Computed values

A substitutionally disordered alloy of Ga$_{x}$Ru$_{1-x}$Sb (x = 0.633) (F-43m) was studied in r2SCAN+rVV10 (remark: The cell didn't keep the structure that is given, since its atoms moved up to 2.6 Å from their sites and it was strained by 10%, so its values are those of a distorted form), where its average length of the gallium–antimony bonds in this structure equals 2.93 Å and its average length of the ruthenium–antimony bonds in this structure equals 2.64 Å. A substitutionally disordered alloy of Hg$_{x}$Ge$_{1-x}$Te (x = 0.633) (F-43m) was studied in r2SCAN+rVV10 (remark: The cell didn't keep the structure that is given, since its atoms moved up to 1.7 Å from their sites and it was strained by 25%, so its values are those of a distorted form), where its average length of the mercury–tellurium bonds in this structure equals 3.01 Å and its average length of the germanium–tellurium bonds in this structure equals 2.94 Å. A random alloy of Mn0.5Ga0.5Ni (Pm-3m) was studied in DFT (r2SCAN) (remark: The cell didn't keep the structure that is given, since it was strained by 7%, so its values are those of a distorted form), where its average length of the manganese–nickel bonds in this structure equals 2.53 Å and its average length of the gallium–nickel bonds in this structure equals 2.50 Å.